First-principles data

Task: estimate the Eliashberg theory (on r²SCAN's linear response, with PBEsol's spin-orbit correction) result for ordered GaSn0.5Ge2.5 [P-42m] (spin-orbit: if heavy).
Answer: intrinsic coherence length ξ_0 (r²SCAN, SOC-corrected where applicable) 299 nm, relative width of the superconducting gap distribution on the Fermi surface in r2SCAN, with any spin-orbit coupling correction 9 % and r2SCAN λ⟨ω²⟩ with spin-orbit correction where applied 184 meV²